First-principles data

When SrZn2P2 (P-3m1) (temperature: 300, grain: 20) is calculated with Boltzmann equation in PET-MAD, on a structure that the potential relaxed and DFT didn't, the off-diagonal share of the lattice thermal conductivity at 300 K in an MLIP-based BTE calculation is 1.30 %, the relative contribution of four-phonon processes to the scattering of heat-carrying modes at 300 K, from the Boltzmann transport equation with a machine-learned potential is 13.2 %, the phonon mean free path at 50% cumulative lattice thermal conductivity at 300 K (BTE, machine-learning potential) is 49.4 nm, the κL along a at 300 K (MLIP, BTE) is 9.78 W/m-K, the b-axis lattice thermal conductivity at 300 K (machine-learned interatomic potential, phonon BTE) is 9.78 W/m-K and the MLIP-based BTE lattice thermal conductivity along c at 300 K is 7.51 W/m-K.
We ran Boltzmann equation in PET-MAD, on a structure that the potential relaxed and DFT didn't on InHg2CuTe4 (I-4, #82) (temperature: 300) and found that its off-diagonal share of the lattice thermal conductivity at 300 K in an MLIP-based BTE calculation is 4.86 %, its relative contribution of four-phonon processes to the scattering of heat-carrying modes at 300 K, from the Boltzmann transport equation with a machine-learned potential is 27.8 %, its phonon mean free path at 50% cumulative lattice thermal conductivity at 300 K (BTE, machine-learning potential) is 153.6 nm, its κL along a at 300 K (MLIP, BTE) is 1.37 W/m-K, its b-axis lattice thermal conductivity at 300 K (machine-learned interatomic potential, phonon BTE) is 1.37 W/m-K and its MLIP-based BTE lattice thermal conductivity along c at 300 K is 1.45 W/m-K.
When ZnGeN2 (Pmc21) (temperature: 300, grain: 20) is calculated with Boltzmann equation in PET-MAD, on a structure that the potential relaxed and DFT didn't, the off-diagonal share of the lattice thermal conductivity at 300 K in an MLIP-based BTE calculation is 0.16 %, the relative contribution of four-phonon processes to the scattering of heat-carrying modes at 300 K, from the Boltzmann transport equation with a machine-learned potential is 3.9 %, the phonon mean free path at 50% cumulative lattice thermal conductivity at 300 K (BTE, machine-learning potential) is 442.1 nm, the κL along a at 300 K (MLIP, BTE) is 83.11 W/m-K, the b-axis lattice thermal conductivity at 300 K (machine-learned interatomic potential, phonon BTE) is 67.00 W/m-K and the MLIP-based BTE lattice thermal conductivity along c at 300 K is 76.02 W/m-K.
When BeSO4 (I-4) (temperature: 300) is calculated with Boltzmann equation in PET-MAD, on a structure that the potential relaxed and DFT didn't, the off-diagonal share of the lattice thermal conductivity at 300 K in an MLIP-based BTE calculation is 0.91 %, the relative contribution of four-phonon processes to the scattering of heat-carrying modes at 300 K, from the Boltzmann transport equation with a machine-learned potential is 20.6 %, the phonon mean free path at 50% cumulative lattice thermal conductivity at 300 K (BTE, machine-learning potential) is 23.3 nm, the κL along a at 300 K (MLIP, BTE) is 16.90 W/m-K, the b-axis lattice thermal conductivity at 300 K (machine-learned interatomic potential, phonon BTE) is 16.90 W/m-K and the MLIP-based BTE lattice thermal conductivity along c at 300 K is 14.05 W/m-K.
We ran Boltzmann equation in PET-MAD, on a structure that the potential relaxed and DFT didn't on Ga2CdSiP4 (I-42m, #121) (temperature: 300) and found that its off-diagonal share of the lattice thermal conductivity at 300 K in an MLIP-based BTE calculation is 0.36 %, its relative contribution of four-phonon processes to the scattering of heat-carrying modes at 300 K, from the Boltzmann transport equation with a machine-learned potential is 9.3 %, its phonon mean free path at 50% cumulative lattice thermal conductivity at 300 K (BTE, machine-learning potential) is 411.6 nm, its κL along a at 300 K (MLIP, BTE) is 20.59 W/m-K, its b-axis lattice thermal conductivity at 300 K (machine-learned interatomic potential, phonon BTE) is 20.59 W/m-K and its MLIP-based BTE lattice thermal conductivity along c at 300 K is 17.25 W/m-K.
We ran Boltzmann equation in PET-OMat, on a structure that the potential relaxed and DFT didn't on NaFeSnO4 (P2/m) (temperature: 300) and found that its off-diagonal share of the lattice thermal conductivity at 300 K in an MLIP-based BTE calculation is 6.97 %, its relative contribution of four-phonon processes to the scattering of heat-carrying modes at 300 K, from the Boltzmann transport equation with a machine-learned potential is 14.4 %, its phonon mean free path at 50% cumulative lattice thermal conductivity at 300 K (BTE, machine-learning potential) is 12.9 nm, its κL along a at 300 K (MLIP, BTE) is 4.71 W/m-K, its b-axis lattice thermal conductivity at 300 K (machine-learned interatomic potential, phonon BTE) is 6.48 W/m-K and its MLIP-based BTE lattice thermal conductivity along c at 300 K is 1.67 W/m-K.
When ordered Cd0.5Zn0.5O (P-4m2, #115) (temperature: 300) is calculated with Boltzmann equation in PET-MAD, on a structure that the potential relaxed and DFT didn't, the off-diagonal share of the lattice thermal conductivity at 300 K in an MLIP-based BTE calculation is 0.55 %, the relative contribution of four-phonon processes to the scattering of heat-carrying modes at 300 K, from the Boltzmann transport equation with a machine-learned potential is 12.4 %, the phonon mean free path at 50% cumulative lattice thermal conductivity at 300 K (BTE, machine-learning potential) is 51.2 nm, the κL along a at 300 K (MLIP, BTE) is 22.34 W/m-K, the b-axis lattice thermal conductivity at 300 K (machine-learned interatomic potential, phonon BTE) is 22.34 W/m-K and the MLIP-based BTE lattice thermal conductivity along c at 300 K is 13.80 W/m-K.
When SnGa3KP4 (P3m1, #156) (temperature: 300) is calculated with Boltzmann equation in PET-MAD, on a structure that the potential relaxed and DFT didn't, the off-diagonal share of the lattice thermal conductivity at 300 K in an MLIP-based BTE calculation is 0.68 %, the relative contribution of four-phonon processes to the scattering of heat-carrying modes at 300 K, from the Boltzmann transport equation with a machine-learned potential is 12.4 %, the phonon mean free path at 50% cumulative lattice thermal conductivity at 300 K (BTE, machine-learning potential) is 51.7 nm, the κL along a at 300 K (MLIP, BTE) is 13.91 W/m-K, the b-axis lattice thermal conductivity at 300 K (machine-learned interatomic potential, phonon BTE) is 13.91 W/m-K and the MLIP-based BTE lattice thermal conductivity along c at 300 K is 3.17 W/m-K.
We ran Boltzmann equation in PET-MAD, on a structure that the potential relaxed and DFT didn't on CdBe5Pd2Te8 (P-4m2) (temperature: 300) and found that its off-diagonal share of the lattice thermal conductivity at 300 K in an MLIP-based BTE calculation is 1.83 %, its relative contribution of four-phonon processes to the scattering of heat-carrying modes at 300 K, from the Boltzmann transport equation with a machine-learned potential is 9.7 %, its phonon mean free path at 50% cumulative lattice thermal conductivity at 300 K (BTE, machine-learning potential) is 41.0 nm, its κL along a at 300 K (MLIP, BTE) is 9.45 W/m-K, its b-axis lattice thermal conductivity at 300 K (machine-learned interatomic potential, phonon BTE) is 9.45 W/m-K and its MLIP-based BTE lattice thermal conductivity along c at 300 K is 1.72 W/m-K.